DFT results

r2SCAN run on Fe3InSi2 (P6/mmm) finished: net magnetic moment = 0.00 μB/formula unit